KS2AtO8 (space group C2/m)
functional: DFT (r2SCAN)
mean Bader charge (K): 0.91 e
mean Bader charge (S): 4.02 e
mean Bader charge (At): 1.86 e
mean Bader charge (O): -1.35 e

tetragonal Ca6ZnIn (space group I4/mmm)
functional: DFT (r2SCAN)
mean Bader charge (Ca): 0.70 e
mean Bader charge (Zn): -1.82 e
mean Bader charge (In): -2.38 e

rhombohedral Zn(NO3)2 (space group R-3)
functional: DFT (r2SCAN)
mean Bader charge (Zn): 1.47 e
mean Bader charge (N): 0.93 e
mean Bader charge (O): -0.55 e

orthorhombic V5WMo2 (space group Pbam)
functional: DFT (r2SCAN)
mean Bader charge (V): 0.53 e
mean Bader charge (W): -1.11 e
mean Bader charge (Mo): -0.76 e

monoclinic BaPt2Ga2 (space group P21/c)
functional: DFT (r2SCAN)
mean Bader charge (Ba): 1.36 e
mean Bader charge (Pt): -1.13 e
mean Bader charge (Ga): 0.45 e

Sr2Cu2SbAs (space group P-6m2)
functional: DFT (r2SCAN)
mean Bader charge (Sr): 1.42 e
mean Bader charge (Cu): -0.20 e
mean Bader charge (Sb): -1.11 e
mean Bader charge (As): -1.33 e

Tl3LaSm2Te6 (space group C2/m)
functional: r2SCAN+rVV10
mean Bader charge (Tl): 0.49 e
mean Bader charge (La): 1.72 e
mean Bader charge (Sm): 1.74 e
mean Bader charge (Te): -1.12 e

monoclinic Pd4Cu3In2 (space group C2/m)
functional: DFT (r2SCAN)
mean Bader charge (Pd): -0.44 e
mean Bader charge (Cu): 0.11 e
mean Bader charge (In): 0.71 e

orthorhombic TcCl2F2 (space group Immm)
functional: r2SCAN+rVV10
mean Bader charge (Tc): 1.91 e
mean Bader charge (Cl): -0.34 e
mean Bader charge (F): -0.62 e

monoclinic Ag5Zn (space group Cm)
functional: DFT (r2SCAN)
mean Bader charge (Ag): -0.06 e
mean Bader charge (Zn): 0.29 e

rhombohedral Dy2Fe14Al3 (space group R-3m)
functional: DFT (r2SCAN)
mean Bader charge (Dy): 1.56 e
mean Bader charge (Fe): -0.52 e
mean Bader charge (Al): 1.41 e

triclinic C6H9O9P3 (space group P-1)
functional: r2SCAN+rVV10
mean Bader charge (C): -0.35 e
mean Bader charge (H): 0.49 e
mean Bader charge (P): 3.69 e
mean Bader charge (O): -1.49 e